When the hafnium silicide Hf$_3$Si (space group Pm$\bar{3}$n) is calculated with r2SCAN, harmonic, the band-edge frequency ratio f$_{upper}$/f$_{lower}$ of the first phononic bandgap calculated with r2SCAN (1 if no gap exists) is 1, the E$_{ZPE}$ (r2SCAN) is 23.8 meV/atom and the harmonic vibrational entropy at 298 K from r2SCAN is 162.0 J/(mol K).
We ran r2SCAN, harmonic on the lutetium nickel gallium germanide Lu$_2$Ni$_2$GaGe$_3$ (space group Amm2) and found that its band-edge frequency ratio f$_{upper}$/f$_{lower}$ of the first phononic bandgap calculated with r2SCAN (1 if no gap exists) is 1.16, its E$_{ZPE}$ (r2SCAN) is 28.9 meV/atom and its harmonic vibrational entropy at 298 K from r2SCAN is 289.6 J/(mol K).
We ran r2SCAN+rVV10, harmonic on NaAlO2 (space group I-42d) and found that its band-edge frequency ratio f$_{upper}$/f$_{lower}$ of the first phononic bandgap calculated with r2SCAN (1 if no gap exists) is 1.1, its E$_{ZPE}$ (r2SCAN) is 75.9 meV/atom and its harmonic vibrational entropy at 298 K from r2SCAN is 70.8 J/(mol K). Experimentally, NaAlO2 (Pna21) has a standard entropy of 70.4 J/(mol K) (298 K).
When the calcium niobium nitride Ca$_5$NbN$_5$ (space group Pbcm) is calculated with r2SCAN, harmonic, the band-edge frequency ratio f$_{upper}$/f$_{lower}$ of the first phononic bandgap calculated with r2SCAN (1 if no gap exists) is 1.22, the E$_{ZPE}$ (r2SCAN) is 58.5 meV/atom and the harmonic vibrational entropy at 298 K from r2SCAN is 231 J/(mol K).
When HgAg$_2$GeTe$_2$Se$_2$ (space group C2) is calculated with r2SCAN+rVV10, harmonic, the band-edge frequency ratio f$_{upper}$/f$_{lower}$ of the first phononic bandgap calculated with r2SCAN (1 if no gap exists) is 1.1, the E$_{ZPE}$ (r2SCAN) is 20.8 meV/atom and the harmonic vibrational entropy at 298 K from r2SCAN is 380.0 J/(mol K).
When the yttrium ruthenium silicide YRu$_2$Si$_2$ (space group I4/mmm) is calculated with r2SCAN, harmonic, the band-edge frequency ratio f$_{upper}$/f$_{lower}$ of the first phononic bandgap calculated with r2SCAN (1 if no gap exists) is 1.4, the E$_{ZPE}$ (r2SCAN) is 44.9 meV/atom and the harmonic vibrational entropy at 298 K from r2SCAN is 129.5 J/(mol K).
We ran r2SCAN, harmonic on the Fe-Be compound FeBe$_2$ (space group Fd$\bar{3}$m) and found that its band-edge frequency ratio f$_{upper}$/f$_{lower}$ of the first phononic bandgap calculated with r2SCAN (1 if no gap exists) is 1.31, its E$_{ZPE}$ (r2SCAN) is 82.4 meV/atom and its harmonic vibrational entropy at 298 K from r2SCAN is 40.2 J/(mol K).
When the lanthanum nickel germanide LaNi$_2$Ge$_2$ (space group I4/mmm) is calculated with r2SCAN, harmonic, the band-edge frequency ratio f$_{upper}$/f$_{lower}$ of the first phononic bandgap calculated with r2SCAN (1 if no gap exists) is 1, the E$_{ZPE}$ (r2SCAN) is 27.5 meV/atom and the harmonic vibrational entropy at 298 K from r2SCAN is 185.0 J/(mol K).
We ran r2SCAN, harmonic on the magnesium mercury telluride Mg$_3$HgTe$_4$ (space group P$\bar{4}$3m) and found that its band-edge frequency ratio f$_{upper}$/f$_{lower}$ of the first phononic bandgap calculated with r2SCAN (1 if no gap exists) is 1.72, its E$_{ZPE}$ (r2SCAN) is 25.9 meV/atom and its harmonic vibrational entropy at 298 K from r2SCAN is 335.2 J/(mol K).
When the scandium bismuth arsenide Sc$_3$BiAs (space group Pnma) is calculated with r2SCAN, harmonic, the band-edge frequency ratio f$_{upper}$/f$_{lower}$ of the first phononic bandgap calculated with r2SCAN (1 if no gap exists) is 1.08, the E$_{ZPE}$ (r2SCAN) is 29.4 meV/atom and the harmonic vibrational entropy at 298 K from r2SCAN is 173.0 J/(mol K).
When Pt$_7$I$_8$Br$_6$ (space group Cmce) is calculated with r2SCAN+rVV10, harmonic, the band-edge frequency ratio f$_{upper}$/f$_{lower}$ of the first phononic bandgap calculated with r2SCAN (1 if no gap exists) is 1.65, the E$_{ZPE}$ (r2SCAN) is 22.0 meV/atom and the harmonic vibrational entropy at 298 K from r2SCAN is 918 J/(mol K).